Calculated properties

## tetragonal dimanganese boride (Mn₂B) [I4/mcm]
CHGNet 0.3.0 (machine-learned potential) results
cell volume (Z = 4): 106.2 Å³

## Rh4NiZn [C2/m]
r2SCAN+rVV10 results
cell volume (12 atoms): 156.3 Å³
volume per atom: 13.02 Å³

## A-site-ordered perovskite Mn₄Cu₃TmO₁₂
r2SCAN results
cell volume (40 atoms): 375.6 Å³

## TaRh [P4/mmm]
AM05 results
cell volume (2 atoms): 30.75 Å³
volume per atom: 15.38 Å³

## tetragonal InAlCu₄Sc₆ [I4/mmm]
vdW-DF3-opt2 results
cell volume (24 atoms): 430.9 Å³
volume per atom: 17.95 Å³

## SiHBr [C2/m]
r2SCAN+D4 results
cell volume (Z = 4): 265.2 Å³

## orthorhombic CoVGe [Pnma]
PET-OMAD-S (machine-learned potential) results
cell volume: 149.1 Å³
number of formula units Z: 4

## monoclinic Ca₃Li₄Si₂N₆ [C2/c]
r2SCAN results
cell volume (60 atoms): 664.8 Å³

## ZrSSe [P3m1]
LDA results
cell volume (3 atoms): 66.87 Å³
volume per atom: 22.29 Å³

## trigonal Cd₂KRbAs₂ [P-3m1]
HSE06 results
cell volume: 189.2 Å³
number of atoms in the cell: 6

## monoclinic CdAg₂SiTeSe₃ [Cm]
r2SCAN results
cell volume: 432.8 Å³
number of formula units Z: 2

## AgIn2 [P63/mmc]
PBEsol results
cell volume (Z = 2): 131.0 Å³